formula & symmetry & method & result \\
\hline
Sc2Hf5Ti2N10 & C2/m & DFT-r2SCAN & volume of the conventional unit cell (Z = 2) 440.8 Å³ \\
spinel CdRh$_2$O$_4$ & - & DFT-r2SCAN & cell volume (56 atoms) 680.4 Å³ \\
LiBe(SO$_4$)F & P-1, triclinic & DFT-HSE06 & cell volume (Z = 2) 178.7 Å³; volume per atom 11.17 Å³ \\
Th$_2$N$_2$Te & P-3m1, trigonal & DFT-r2SCAN & unit cell volume 110.1 Å³; number of formula units Z 1 \\
CaMgAgInSe$_4$ & I-4, tetragonal & DFT-PBEsol & conventional cell volume 458.1 Å³; number of atoms in the cell 16 \\
YCoSn & Pnma, orthorhombic & DFT-r2SCAN & unit cell volume (12 atoms) 252.8 Å³ \\
LiAsN$_2$ & I-42d, tetragonal & r2SCAN+rVV10 & conventional cell volume (16 atoms) 172.0 Å³ \\
AuLiI2 & R3m & PET-OMat-S (machine-learned potential) & volume of the conventional unit cell (hexagonal axes, Z = 3) 407.8 Å³ \\
CoPdB$_2$ & Amm2, orthorhombic & DFT-r2SCAN & unit cell volume (Z = 2) 72.14 Å³; volume per atom 9.018 Å³ \\
LiAsSe$_2$ & C2/m, monoclinic & PBE+D2 & cell volume V 330.0 Å³; number of formula units Z 4 \\
Ta$_5$V$_3$N$_8$ & Amm2, orthorhombic & r2SCAN+SOC & unit-cell volume (Z = 2) 316.2 Å³ \\
Cs4K2Rb2Se3S & Fmm2 & GAM & cell volume V 2282 Å³; number of atoms in the cell 48 \\
ReWMoO$_9$ & P3m1, trigonal & DFT-PBEsol & unit cell volume (Z = 1) 163.1 Å³ \\
UAuP2 & I4/mmm & PET-OMat-S (machine-learned potential) & volume of the unit cell 284.8 Å³; number of formula units Z 4 \\
FeCu4Se3S & Cm & DFT-r2SCAN & cell volume V (Z = 2) 333.2 Å³; volume per atom 18.51 Å³ \\
Ag2PbSiO4 & Pmmm & PBE+D3 & unit cell volume (8 atoms) 103.0 Å³ \\